According to DFT (r2SCAN), hexagonal Pd2Ge has an electron–phonon coupling constant λ of 0.31, a relative contribution of the three lowest phonon branches to λ of 40 %, a superconducting transition temperature of 0.00 K, a superconducting Tc from anisotropic theory of 0.00 K, a Sommerfeld constant γ including the electron-phonon factor (1 + λ) of 1.9 mJ/(K² mol of formula units) and an electronic density of states N(EF) for both spin directions of 0.21 per eV per atom.
According to DFT (r2SCAN), Tm3Ni6Ga2 [Im-3m] has an electron–phonon coupling constant λ of 0.37, a relative contribution of the three lowest phonon branches to λ of 4 %, a SC transition temperature with 4f magnetism ignored of 0.15 K, a superconducting transition temperature from an anisotropic calculation without 4f moments of 0.24 K, a McMillan superconducting critical temperature in the absence of 4f moments of 0.17 K and a Tc (Allen-Dynes, no 4f moments) of 0.17 K.
According to DFT (r2SCAN), SrY2Se3 [P-3m1, #164] has an electron–phonon coupling constant λ of 0.48, a relative contribution of the three lowest phonon branches to λ of 40 %, a superconducting transition temperature of 0.75 K, a superconducting Tc from anisotropic theory of 1.0 K, a McMillan Tc of 0.84 K and a Tc (Allen-Dynes) of 0.86 K.
At the PBEsol + SOC level, Sr2NiCuSb2 [P-6m2, #187] shows an electron–phonon coupling constant λ of 0.20, a relative contribution of the three lowest phonon branches to λ of 24 %, a superconducting transition temperature of 0.00 K, a superconducting Tc from anisotropic theory of 0.00 K, a Sommerfeld constant γ including the electron-phonon factor (1 + λ) of 7.6 mJ/(K² mol of formula units) and an electronic density of states N(EF) for both spin directions of 0.45 per eV per atom.
At the DFT (r2SCAN) level, ScGa2 [Imma, #74] shows an electron–phonon coupling constant λ of 0.42, a relative contribution of the three lowest phonon branches to λ of 22 %, a superconducting transition temperature of 0.43 K, a superconducting Tc from anisotropic theory of 0.58 K, a McMillan Tc of 0.50 K and a Tc (Allen-Dynes) of 0.50 K.
According to PBEsol + SOC, LaIr2 [Fd-3m] has an electron–phonon coupling constant λ of 0.47, a relative contribution of the three lowest phonon branches to λ of 22 %, a superconducting transition temperature of 0.61 K, a superconducting Tc from anisotropic theory of 0.74 K, a McMillan Tc of 0.68 K and a Tc (Allen-Dynes) of 0.69 K. In experiments on LaIr2 (Fd-3m), the superconducting temperature is 0.48 K.
At the DFT (r2SCAN) level, C15 YIr2 [Fd-3m] shows an electron–phonon coupling constant λ of 0.35, a relative contribution of the three lowest phonon branches to λ of 19 %, a superconducting transition temperature of 0.00 K, a superconducting Tc from anisotropic theory of 0.12 K, a Sommerfeld constant γ including the electron-phonon factor (1 + λ) of 4.7 mJ/(K² mol of formula units) and an electronic density of states N(EF) for both spin directions of 0.50 per eV per atom. Measurements on YIr2 (Fd-3m) find a superconducting temperature of 2.18 K.
According to DFT (r2SCAN), SrLaAg2Ge2 [P-3m1, #164] has an electron–phonon coupling constant λ of 0.38, a relative contribution of the three lowest phonon branches to λ of 28 %, a superconducting transition temperature of 0.12 K, a superconducting Tc from anisotropic theory of 0.14 K, a McMillan Tc of 0.15 K and a Tc (Allen-Dynes) of 0.15 K.
According to PBEsol + SOC, YTe2 [P4/nmm, #129] has an electron–phonon coupling constant λ of 0.45, a relative contribution of the three lowest phonon branches to λ of 43 %, a superconducting transition temperature of 0.37 K, a superconducting Tc from anisotropic theory of 0.85 K, a McMillan Tc of 0.42 K and a Tc (Allen-Dynes) of 0.43 K.
According to PBEsol + SOC, epsilon-Ag3Sn [Pmmn, #59] has an electron–phonon coupling constant λ of 0.31, a relative contribution of the three lowest phonon branches to λ of 23 %, a superconducting transition temperature of 0.00 K, a superconducting Tc from anisotropic theory of 0.00 K, a Sommerfeld constant γ including the electron-phonon factor (1 + λ) of 3.3 mJ/(K² mol of formula units) and an electronic density of states N(EF) for both spin directions of 0.26 per eV per atom. Experimentally, Ag3Sn (Pmmn) has a superconducting temperature of 1.36 K.